Task: estimate the DFT (r2SCAN) result for YRu<sub>6</sub>P<sub>4</sub> in P-6m2, #187.
Answer: energy above hull 5 meV/atom, cohesive energy 5.86 eV/atom, states at Fermi level 0.38 per eV per atom, unenhanced Sommerfeld coefficient 10.0 mJ/(mol K²) and density 8.88 g/cm³

Q: What does DFT (r2SCAN) give for Pd<sub>4</sub>Se in P-42<sub>1</sub>c, #114?
A: The isochoric heat capacity (50 K) is 51.0 J/(mol K), the isochoric heat capacity (100 K) is 93.0 J/(mol K), the isochoric heat capacity (200 K) is 115.0 J/(mol K), the isochoric heat capacity (298 K) is 120.0 J/(mol K), the isochoric heat capacity (600 K) is 123.5 J/(mol K) and the isochoric heat capacity (1000 K) is 124.5 J/(mol K).
Experiment gives it a heat capacity of 137 J/(mol K) (298.15 K, calorimetry).